| Compound | Symmetry | Method | Result |
|---|---|---|---|
| monoclinic C9H8Br2O | P21/c | r²SCAN+rVV10 | NN H–O separation 0.99 Å; NN C–H separation 1.08 Å; shortest C–C distance 1.38 Å; NN C–Br separation 1.90 Å |
| orthorhombic Pt3NiV12 | Pmmm | DFT-r2SCAN | shortest V–V distance 2.32 Å; NN V–Ni separation 2.61 Å; NN V–Pt separation 2.66 Å |
| tetragonal AgKSe | P4/nmm | r²SCAN+rVV10 | NN Ag–Se separation 2.79 Å; NN K–Se separation 3.29 Å |
| Sr2Au4ZnSn3 | P-4m2 | DFT-r2SCAN | NN Au–Sn separation 2.69 Å; NN Au–Zn separation 2.70 Å; NN Sr–Sn separation 3.53 Å |
| rhombohedral ordered SrTe0.5Se0.5 | R-3m | r²SCAN+rVV10 | NN Sr–Se separation 3.16 Å; NN Sr–Te separation 3.29 Å |
| orthorhombic Rh4NiFe | Pmmm | DFT-r2SCAN | shortest Rh–Rh distance 2.58 Å; NN Ni–Rh separation 2.62 Å; NN Fe–Rh separation 2.63 Å |
| Zr3Al | Pm-3n | DFT-r2SCAN | shortest Zr–Zr distance 2.77 Å; NN Zr–Al separation 3.10 Å |
| trigonal CaCrP2O8 | P-3 | r²SCAN+U | NN P–O separation 1.51 Å; NN Cr–O separation 1.89 Å; NN Ca–O separation 2.72 Å |
| Na2Y3(TeO3)4Cl3 | C2/c | DFT-r2SCAN | NN Te–O separation 1.87 Å; NN Na–O separation 2.26 Å; NN Y–O separation 2.30 Å; NN Na–Cl separation 2.92 Å |
| tetragonal WTl2Br6 | I4/m | r²SCAN+U+rVV10 | NN W–Br separation 2.53 Å; NN Tl–Br separation 3.41 Å |
| SrRhZn | Pnma | DFT-r2SCAN | NN Rh–Zn separation 2.61 Å; NN Sr–Rh separation 3.07 Å |
| trigonal Ge2PoO6 | P-31m | DFT-r2SCAN | NN Ge–O separation 1.89 Å; NN Po–O separation 2.27 Å |
| tetragonal AuRu2Y3 | P4/mmm | DFT-r2SCAN | NN Y–Ru separation 2.91 Å; NN Y–Au separation 3.10 Å |
| Tl2HgCl2F2 | I4/mmm | r²SCAN+rVV10 | NN Hg–F separation 2.33 Å; NN Hg–Cl separation 2.53 Å; NN Tl–F separation 2.98 Å |
| hexagonal Al5GaSr3Ba2 | P-6m2 | DFT-r2SCAN | shortest Al–Al distance 2.70 Å; NN Sr–Al separation 3.40 Å; NN Sr–Ga separation 3.40 Å; NN Ba–Al separation 3.64 Å |
| tetragonal In5FeHf | P4/mmm | DFT-r2SCAN | NN Fe–In separation 2.70 Å; shortest In–In distance 2.99 Å; NN Hf–In separation 3.14 Å |
| trigonal ordered Cs1.5Rb0.5KAs | P3m1 | r²SCAN+rVV10 | NN K–As separation 3.39 Å; NN Rb–As separation 3.70 Å; NN Cs–As separation 3.71 Å; NN Cs–Rb separation 3.74 Å; shortest Cs–Cs distance 3.75 Å |
| rhombohedral Mo2BaK2O8 | R-3m | DFT-r2SCAN | NN Mo–O separation 1.76 Å; NN K–O separation 2.68 Å; NN Ba–O separation 2.74 Å |
| C12H8Br2MnN4 | Pnnm | r²SCAN+rVV10 | NN C–H separation 1.08 Å; NN C–N separation 1.16 Å; shortest C–C distance 1.38 Å; NN Mn–N separation 2.25 Å; NN Mn–Br separation 2.68 Å |
| tetragonal CuKO | I4/mmm | DFT-r2SCAN | NN Cu–O separation 1.82 Å; NN K–O separation 2.70 Å |
| cubic AuFe4Ta | F-43m | DFT-r2SCAN | shortest Fe–Fe distance 2.40 Å; NN Ta–Fe separation 2.84 Å; NN Fe–Au separation 2.85 Å |
| LuNb3(PO4)6 | R3 | DFT-r2SCAN | NN P–O separation 1.49 Å; NN Nb–O separation 1.94 Å; NN Lu–O separation 2.16 Å |
| triclinic CH6Br3HgP | P1 | r²SCAN+rVV10 | NN C–H separation 1.09 Å; NN P–H separation 1.39 Å; NN Hg–Br separation 2.54 Å |
| orthorhombic MnCaBaSe3 | Cmcm | r²SCAN+rVV10 | NN Mn–Se separation 2.48 Å; NN Ca–Se separation 2.90 Å; NN Ba–Se separation 3.31 Å |
| tetragonal Cu3Ni4Si | I4/mmm | DFT-r2SCAN | NN Ni–Cu separation 2.39 Å; NN Ni–Si separation 2.39 Å |
| monoclinic AlPtCa2O6 | P21/c | DFT-r2SCAN | NN Al–O separation 1.89 Å; NN Pt–O separation 1.98 Å; NN Ca–O separation 2.31 Å |
| orthorhombic PdBiAgS3 | P212121 | DFT-r2SCAN | NN Pd–S separation 2.33 Å; NN Ag–S separation 2.50 Å; NN Bi–S separation 2.61 Å |
| orthorhombic Cu5Pt6W | Cmmm | DFT-r2SCAN | NN W–Pt separation 2.64 Å; NN Pt–Cu separation 2.65 Å |
| Cs3AtO4 | Imm2 | r²SCAN+rVV10 | NN At–O separation 1.94 Å; NN Cs–O separation 2.72 Å |
| tetragonal Ga2Co | I4/mmm | DFT-r2SCAN | NN Co–Ga separation 2.38 Å |
| orthorhombic PtZrSi2 | Cmcm | DFT-r2SCAN | shortest Si–Si distance 2.34 Å; NN Pt–Si separation 2.35 Å; NN Zr–Si separation 2.81 Å |
| monoclinic MnCo2Te6 | C2/m | r²SCAN+rVV10 | NN Co–Te separation 2.54 Å; NN Mn–Te separation 2.66 Å |